Calculated properties

With r2SCAN, we obtain for La₃As₂Te (space group C2/m) a computed band gap of 0.00 eV.